{"compound": "monoclinic Hf3YN4", "space_group": "C2/m", "method": "r2SCAN, with independent particles", "248 nm k value of the film": 0.72, "optical constant n of the film at a wavelength of 248 nm": 2.49}